Si2GeO6 in C2 was studied in PBEsol, where its unit cell volume equals 235.5 Å³, its number of atoms in the cell equals 18 and its volume per atom equals 13.08 Å³. zinc-blende gallium(III) arsenide was studied in HSE06, where its unit cell volume equals 183.5 Å³, its number of atoms in the cell equals 8 and its volume per atom equals 22.94 Å³. InGaAl2N4 in P-4m2 was studied in PET-OMat-S (machine-learned potential), where its unit cell volume (8 atoms) equals 97.03 Å³. Within PBEsol, Bi2MgO4 in P4/ncc is found to have a unit cell volume (Z = 4) of 397.6 Å³.